First-principles data

According to HSE06 hybrid DFT, InSiO2(AsO4) (C2) has a total magnetic moment per formula unit of 0.00 μB.